DFT results

Formula; Method; Remark; Result
amorphous La0.8Ti0.2O1.6; r2SCAN+rVV10; "a learned potential made the glass; this method failed its lab check; its conductivities tend to be low"; κAF(600 K) 0.832 W m-1 K-1
amorphous SiOxNy (N/(N+O) = 0.95); r2SCAN+rVV10; "a learned potential made the glass; this method failed its lab check; its conductivities tend to be low"; "κAF(100 K) 0.516 W m-1 K-1; κAF(150 K) 0.860 W m-1 K-1; κAF(200 K) 1.13 W m-1 K-1; κAF(250 K) 1.34 W m-1 K-1; κAF(400 K) 1.70 W m-1 K-1; κAF(500 K) 1.83 W m-1 K-1"
amorphous SiOxNy (N/(N+O) = 0.14); r2SCAN+rVV10; "a learned potential made the glass; the cells have voids; this method failed its lab check; its conductivities tend to be low"; κAF(600 K) 1.21 W m-1 K-1
amorphous As20Ge20Se33Te27; r2SCAN+rVV10; "a learned potential made the glass; this method failed its lab check; its conductivities tend to be low"; "κAF(100 K) 0.125 W m-1 K-1; κAF(150 K) 0.132 W m-1 K-1; κAF(200 K) 0.135 W m-1 K-1; κAF(250 K) 0.136 W m-1 K-1; κAF(400 K) 0.137 W m-1 K-1; κAF(500 K) 0.138 W m-1 K-1"
amorphous Zn65In25Al10 oxide; r2SCAN+rVV10; "a learned potential made the glass; this method failed its lab check; its conductivities tend to be low"; κAF(600 K) 0.861 W m-1 K-1
amorphous Si0.52La0.29Zr0.19OxNy (N/(N+O) = 0.35); r2SCAN+rVV10; "a learned potential made the glass; this method failed its lab check; its conductivities tend to be low"; κAF(600 K) 0.862 W m-1 K-1
amorphous Al84Hf16 oxide; r2SCAN+rVV10; "a learned potential made the glass; this method failed its lab check; its conductivities tend to be low"; κAF(600 K) 1.49 W m-1 K-1
amorphous Ti0.51Pb0.4Nb0.09O1.645; r2SCAN+rVV10; "a learned potential made the glass; this method failed its lab check; its conductivities tend to be low"; κAF(600 K) 0.771 W m-1 K-1
amorphous Sn68Zn23Hf9 oxide; r2SCAN+rVV10; "a learned potential made the glass; this method failed its lab check; its conductivities tend to be low"; κAF(600 K) 0.914 W m-1 K-1
amorphous Al0.39Zn0.35In0.26O1.325; r2SCAN+rVV10; "a learned potential made the glass; this method failed its lab check; its conductivities tend to be low"; "κAF(100 K) 0.430 W m-1 K-1; κAF(150 K) 0.589 W m-1 K-1; κAF(200 K) 0.702 W m-1 K-1; κAF(250 K) 0.782 W m-1 K-1; κAF(400 K) 0.910 W m-1 K-1; κAF(500 K) 0.950 W m-1 K-1"
amorphous B29C65N6 (mass density 2.743 g cm⁻³); r2SCAN+rVV10; "a learned potential made the glass; this method failed its lab check; its conductivities tend to be low"; κAF(600 K) 2.96 W m-1 K-1
amorphous Sb21Si15Te64; r2SCAN+rVV10; "a learned potential made the glass; this method failed its lab check; its conductivities tend to be low"; κAF(600 K) 0.127 W m-1 K-1